Simulation summary

monoclinic Cd₂Sn₂SbP₃ [C2], oxygen atom occupying an antimony lattice site (O_Sb), optimal growth conditions for forming the defect
functional: r2SCAN+rVV10 with HSE06 band edges
ΔHf (EF = E_VBM + Eg/2): 1.84 eV

trigonal Mg₂In₂S₅ [P-3m1]
functional: r2SCAN and r2SCAN+rVV10
electronic dielectric constant: 5.26
ionic permittivity: 5.80
n: 2.29
double refraction: 0.044
reflectance R (hν < Eg): 0.154
clamped-ion polarisability: 28.0 Å³ per formula unit

tetragonal La₂MgPd [P4/mmm]
functional: r²SCAN
reflectance (λ = 450 nm): 52 %
reflectance (λ = 550 nm): 49 %
reflectance (λ = 633 nm): 52 %
reflectance (λ = 650 nm): 53 %

hexagonal CdS [P6₃mc], yttrium atom occupying a cadmium lattice site (Y_Cd), under growth conditions most conducive to the defect, on the 2a site at (0, 0, 0)
functional: r2SCAN+rVV10 with HSE06 band edges
ΔHf (EF = E_VBM + Eg/2): 0.27 eV